Calculated properties

Crystal; Symmetry; Theory; TCR at 300 K [% per K]; Resistivity ρ at T = 77 K [μΩ-cm]; Resistivity of a 8 nm nanowire along the most favorable of the three axes at 300 K [μΩ-cm]; Current-weighted carrier mean free path ℓ (300 K) [nm]; Drude scattering time τ at 300 K [fs]; Electronic contribution to the thermal conductivity at 300 K (Wiedemann–Franz law) [W/mK]
Ga2Pt2ScY; P-3m1, trigonal; r2SCAN; 0.35; 6.3; 35; 4.9; 6.4; 24
Al3Ta5C; P6_3/mcm, hexagonal; PBEsol + SOC; 0.37; 11; 44; 5.1; 13; 11
hexagonal Laves phase Al2Zr; -; r2SCAN; 0.39; 3.7; 56; 14; 32; 21